DFT results

[r2SCAN] monoclinic Ca3ScAlSiS8 (P21/c): total magnetic moment = 0.00 μB/formula unit
[PBEsol] trigonal MgInMnCl6 (P312) (remark: another spin order may be lower): total spin moment per formula unit = 4.21 μB
[PBEsol] orthorhombic Pt3Ni2Al (Cmmm) (remark: another spin order may be lower): total magnetic moment = 1.20 μB/formula unit
[LDA] K2RuBr6 (Fm-3m) (remark: another spin order may be lower): magnetic moment = 1.99 μB/formula unit
[LAK] Mg2Co3Pt3C2 (P-4m2) (remark: another spin order may be lower): magnetic moment = 5.38 μB/formula unit
[r2SCAN+rVV10] monoclinic GaSe2 (P21/c): net magnetic moment = 0.00 μB per formula unit
[r2SCAN+rVV10] Lu3InSe5 (P21/m): magnetic moment per formula unit = 0.00 μB
[r2SCAN] hexagonal SrIr3Be2 (P6/mmm): total magnetic moment = 0.00 μB/formula unit